Computed values

Y2Fe3RuAs2P2 in C2 by HSE06 => volume of the unit cell 296.3 Å³, number of formula units Z 2
Ge2 Sb1 Te5 Y1 in P3m1, trigonal by rev-vdW-DF2 => volume of the unit cell (Z = 1) 272.5 Å³
Al3 Cu1 Pd4 in P4/mmm, tetragonal by PET-OMAD-S (machine-learned potential) => volume of the unit cell (8 atoms) 110.0 Å³, volume per atom 13.75 Å³
Ag3 Bi2 Cu1 O8 in P-1, triclinic by r2SCAN => volume of the unit cell 181.7 Å³, number of formula units Z 1
Ag1 Cu1 Ir1 Ti1 in F-43m, cubic by rMS-RPBEl => volume of the unit cell (16 atoms) 233.2 Å³
Al4 Co2 Mn1 Zn1 in R-3m, rhombohedral by r2SCAN => volume of the unit cell (hexagonal axes, Z = 3) 304.8 Å³
Co9 Ta2 Ti1 in P-3m1, trigonal by PBE => volume of the unit cell (Z = 1) 141.6 Å³
Au1 Ta4 in I4/m, tetragonal by r²SCAN+SOC => volume of the unit cell 178.0 Å³, number of atoms in the cell 10
C17H15BrO4 in Pc, monoclinic by r²SCAN+rVV10 => volume of the unit cell (74 atoms) 732.6 Å³
N1 S3 Y4 in I4/mmm, tetragonal by PBEsol => volume of the unit cell (16 atoms) 304.3 Å³
As1 Ba3 Be3 H3 P2 in R3, rhombohedral by PBEsol => volume of the unit cell (hexagonal axes) 612.5 Å³, number of formula units Z 3
C1 Cr1 Mn1 Si2 Y2 in Cm, monoclinic by r2SCAN => volume of the unit cell 231.1 Å³, number of formula units Z 2
Mo1 N1 Ta2 in P63/mmc, hexagonal by PBE => volume of the unit cell 114.9 Å³, number of formula units Z 2
B2 Fe1 Ni1 in P21/m, monoclinic by r2SCAN => volume of the unit cell (Z = 2) 63.28 Å³
Ba1 Hg2 in P6/mmm, hexagonal by r2SCAN => volume of the unit cell (Z = 1) 96.72 Å³
Ge3 La1 Rh1 in Fmm2, orthorhombic by GAM => volume of the unit cell 404.6 Å³, number of formula units Z 4, volume per atom 20.23 Å³